{"compound": "Nb5Sb2Te2", "space_group": "C2/m", "method": "r²SCAN+rVV10", "volume per atom [A^3/atom]": 21.6}